Simulation summary

formula & space group & theory & modulus of elasticity in shear [GPa] & Young modulus [GPa] & Poisson's ratio & calculated density [g cm⁻³] & bulk modulus B [GPa] & universal elastic anisotropy (A$_{U}$) \\
\hline
tetragonal Ba$_{2}$S & P4/nmm & r²SCAN+rVV10 & 14.3 & 35.4 & 0.24 & 3.92 & 21.8 & 0.36 \\